Computed values

Compound  Symmetry  System  Theory  Remark  Result  observed
BeZn2SeTe2  P63mc, no. 186  -  MACE-MPA-0 (machine-learned potential)  -  ΔEf -0.5 eV per atom  -
LaGdCu2O2Te2  P4mm  -  HSE06  -  calculated band gap 2.1 eV  -
CaCu4As3  P4/mmm  -  r2SCAN  -  perceptual lightness L* 70; color coordinate a* -5; b* coordinate in CIELAB colour space -2; chroma (C*ab) 5  -
Ba2Cu2HfS5 (barium copper hafnium sulfide)  C2/m, no. 12  -  r2SCAN  -  average on-site force constant of Ba 74 N/m; average on-site force constant of Cu 67 N/m; average on-site force constant of Hf 130 N/m; average on-site force constant of S 115 N/m  -
Y2Mg3Ga4  Cmce  -  r2SCAN  -  EFG Vzz (Y) 6.55 ×10²¹ V/m²; EFG asymmetry parameter η at the Y site 0.22  -
Y4GeTe4  C2/m, no. 12  evaluated at temperature T = 600 K  r2SCAN+rVV10  -  size of cubic forces relative to harmonic forces in per cent for classical thermal motion 25; percent of heat-carrying phonon scattering due to four-phonon processes 10; wave-like tunneling share of κL in percent 6  -
Ra2B5O9I  Pnn2, no. 34  B self-interstitial  r2SCAN with HSE06 band edges  -  number of unpaired electrons (q = +3) 0.00; number of unpaired electrons (q = +2) 1; number of unpaired electrons (q = +1) 0.00; number of unpaired electrons (q = 0) 1; number of unpaired electrons (q = -1) 2; number of unpaired electrons (q = -2) 3  -
α-TeO2  P41212  -  r2SCAN  -  B0 40 GPa  bulk modulus 44.4 GPa (paratellurite, powder, isothermal, diamond anvil cell XRD)
Ba2CaB18  P4/mmm  -  r2SCAN  -  onset of interband transitions 1.97 eV; absorptance averaged over the solar spectrum in the opaque limit 71 %; visible light transmission (VLT) through a 10 nm film 57 %; spectral width of the hyperbolic regime 0.00 eV; absorptive part ε2 of the interband dielectric function averaged from 800 to 2500 nm 0.04  -
KRhAs2O7  P-1, no. 2  -  r2SCAN  -  ΔE_hull 0.0 meV per atom; energy of cohesion 4.28 eV per atom; density 4.35 g cm⁻³  -
Ba4In2Te2S5  P4/mbm, no. 127  -  r2SCAN+rVV10  -  centroid of the Ba-projected phonon DOS 85 cm⁻¹; centroid of the In-projected phonon DOS 127 cm⁻¹; centroid of the Te-projected phonon DOS 96 cm⁻¹; centroid of the S-projected phonon DOS 200 cm⁻¹  -
KMn2O4  P-1  -  r2SCAN+U shifted to the HSE06 gap  -  calculated offset of the absorption onset above the band gap 0.58 eV; E_onset (direct absorption, α = 10/μm) 3.97 eV; direct absorption coefficient at 589 nm 0.00 per μm; ideal solar cell efficiency η (thickness L = 0.5 μm, direct absorption) 7.3 %  -
NaCd6Al5As4S8  R3m, no. 160  -  r2SCAN+rVV10  -  ΔEf -0.8 eV per atom  -
Sm3Ru2Ge4 (samarium ruthenium germanide)  C2/m, no. 12  -  r2SCAN  -  minimum ruthenium–germanium bond distance d_min 2.43 Å; minimum samarium–germanium bond distance d_min 3.00 Å  -
Ba4CaB3N6  Im-3m, no. 229  -  r2SCAN  -  EFG asymmetry parameter η at the B site 0.00; absolute value of the nuclear quadrupole coupling constant of boron 3.20 MHz; highest ν_NQR(B) 1.60 MHz; EFG Vzz (N) 0.16 ×10²¹ V/m²; EFG asymmetry parameter η at the N site 0.00; absolute value of the nuclear quadrupole coupling constant of nitrogen 0.078 MHz  -
Ca-Zr-Pd compound CaZrPd6  P4/mmm, no. 123  -  r2SCAN  -  ρλ product along the least favorable axis 19.0 ×10⁻¹⁶ Ω m²  -
Na6HfO5  I4mm  -  r2SCAN  -  Bader volume averaged over Na sites 8.6 Å³; Bader volume averaged over Hf sites 11.5 Å³; Bader volume averaged over O sites 18.9 Å³  -
ZrRuCo2B (zirconium ruthenium cobalt boride)  P4/mmm, no. 123  -  PBEsol+DMFT  -  long-time d-shell moment in the paramagnet (maximum over sites) 0.308 μ_B; maximum short-time (τ = 0) d-shell moment 1.454 μ_B  -
Zr4Zn  I4/m  -  r2SCAN  -  total magnetic moment per atom 0.1 μB per atom  -
amorphous Si91Y9 oxynitride with 17% N  -  -  r2SCAN+rVV10  a learned potential made the glass  mean Born charge of N -2.07 e; mean Born charge of O -1.75 e; mean Born charge of Si 3.22 e; mean Born charge of Y 3.35 e  -
AgCuAl2Se4  I-42m  holes  HSE06 + spin-orbit coupling  -  peak thermoelectric power factor per relaxation time at room temperature for a thermopower magnitude of 100 μV/K or more 9.4 ×10¹⁰ W/(m K² s)  -
LaRh4O8 (lanthanum rhodium oxide)  R-3m, no. 166  -  r2SCAN  -  B0 119 GPa  -
Mg3SSe2  Immm, no. 71  -  r2SCAN  -  lowest Γ-point phonon frequency excluding acoustic modes (imaginary reported as negative) 111.6 cm⁻¹; directionally averaged lattice thermal conductivity κL at room temperature 6.131 W m⁻¹ K⁻¹; lattice thermal conductivity (κxx + κyy + κzz)/3 at room temperature with one isotope per element 6.248 W m⁻¹ K⁻¹  -
Lu-Ni-Al compound LuNiAl  P-62m, no. 189  -  r2SCAN  -  volume per atom 17 Å³ per atom  -